DFT results

Q: What does GGA-PBEsol give for tetragonal tantalum phosphide (#109)?
A: The conventional cell volume (8 atoms) is 123.8 Å³.

Task: estimate the r2SCAN+U result for triclinic Na3MgMn2O6 (#1).
Answer: conventional cell volume (Z = 1) 123.6 Å³

Q: What does r2SCAN meta-GGA give for monoclinic NaCu3ZrTeSeS2 (#8)?
A: The conventional cell volume (Z = 2) is 403.7 Å³.

Q: What does r2SCAN meta-GGA give for orthorhombic CsAcSiO4 (#19)?
A: The conventional cell volume (28 atoms) is 454.2 Å³.

Task: estimate the r2SCAN+rVV10 result for monoclinic RuNb2O7 (#14).
Answer: conventional cell volume (Z = 8) 910.4 Å³

Task: estimate the GGA-PBEsol result for tetragonal TbSF (#129).
Answer: conventional cell volume (6 atoms) 95.98 Å³

Task: estimate the HSE06 hybrid DFT result for tetragonal tantalum pentoxide (#82).
Answer: conventional cell volume (Z = 10) 956.9 Å³

Task: estimate the SOGGA result for trigonal CsMgBiBr6 (#149).
Answer: conventional cell volume 352.8 Å³ and number of formula units Z 1

Q: What does r2SCAN meta-GGA give for triclinic Y12Si5S28 (#1)?
A: The conventional cell volume (45 atoms) is 951.7 Å³.

Task: estimate the r2SCAN+U result for orthorhombic Fe2V3O8 (#36).
Answer: conventional cell volume (Z = 4) 560.6 Å³

Task: estimate the r2SCAN+rVV10 result for tetragonal Ca4BiTe2I (#139).
Answer: conventional cell volume (16 atoms) 526.7 Å³

Task: estimate the SevenNet-l3i5 (machine-learned potential) result for TaVTe8 (P422).
Answer: conventional cell volume (Z = 1) 307.6 Å³

Task: estimate the SCAN+rVV10 result for rhombohedral CaNiBr6 (#148).
Answer: conventional cell volume (hexagonal axes) 645.3 Å³ and number of atoms in the cell 24

Q: What does optB88-vdW give for tetragonal Pd2InGa (#123)?
A: The conventional cell volume is 67.82 Å³ and the number of formula units Z is 1.

Task: estimate the r2SCAN meta-GGA result for tetragonal LuUCN (#123).
Answer: conventional cell volume 57.88 Å³ and number of formula units Z 1

Task: estimate the r2SCAN meta-GGA result for orthorhombic Zr3NbMoMnGe3 (#19).
Answer: conventional cell volume (36 atoms) 640.8 Å³ and volume per atom 17.80 Å³

Q: What does r2SCAN+rVV10 give for tetragonal Hg4TeSeS2 (#121)?
A: The conventional cell volume is 457.4 Å³ and the number of atoms in the cell is 16.

Q: What does r2SCAN meta-GGA give for LaPdAl (Pnma)?
A: The conventional cell volume (12 atoms) is 263.5 Å³ and the volume per atom is 21.96 Å³.

Q: What does EAM (force field) give for orthorhombic Al3Mo5 (#44) (remark: doubtful: it relaxed to a cell whose proportions differ from the given one's by over 8%)?
A: The conventional cell volume (16 atoms) is 260.6 Å³.

Q: What does GGA-PBEsol give for trigonal Hf3TaP4 (#156)?
A: The conventional cell volume (8 atoms) is 137.3 Å³.

Task: estimate the MACE-MPA-0 (machine-learned potential) result for cubic K2NaP (#216).
Answer: conventional cell volume 429.7 Å³ and number of formula units Z 4

Task: estimate the r2SCAN meta-GGA result for rhombohedral MgGe(SO4)3 (#161).
Answer: conventional cell volume (hexagonal axes, Z = 6) 1302 Å³

Q: What does GGA-PBE give for monoclinic Hf2ZrSiO8 (#3)?
A: The conventional cell volume (12 atoms) is 154.1 Å³.

Task: estimate the MACE-MPA-0 (machine-learned potential) result for orthorhombic ZrHf3O8 (#65).
Answer: conventional cell volume 309.3 Å³, number of formula units Z 2 and volume per atom 12.89 Å³

Q: What does GGA-PBE give for monoclinic VW2Si6 (#12)?
A: The conventional cell volume is 240.9 Å³, the number of atoms in the cell is 18 and the volume per atom is 13.38 Å³.

Task: estimate the PET-OMat-S (machine-learned potential) result for trigonal FePd2 (#164).
Answer: conventional cell volume (3 atoms) 43.19 Å³

Task: estimate the GGA-PBEsol result for orthorhombic Pb2Sn4TeSSe4 (#65).
Answer: conventional cell volume (24 atoms) 662.4 Å³

Q: What does r2SCAN meta-GGA give for hexagonal SrCo2Zn3 (#191)?
A: The conventional cell volume (6 atoms) is 102.8 Å³.

Task: estimate the rVV10 result for monoclinic Re2MoS4SeTe (#8).
Answer: conventional cell volume 363.3 Å³ and number of atoms in the cell 18

Task: estimate the MACE-MPA-0 (machine-learned potential) result for Ca2Ir3Pb (R-3m).
Answer: conventional cell volume (hexagonal axes, Z = 3) 360.5 Å³

Task: estimate the HSE06 hybrid DFT result for monoclinic Cd4SnSiO8 (#10).
Answer: conventional cell volume 166.2 Å³ and number of formula units Z 1

Q: What does PET-OMat-S (machine-learned potential) give for monoclinic Li3CeBiAs (#12)?
A: The conventional cell volume (24 atoms) is 510.3 Å³.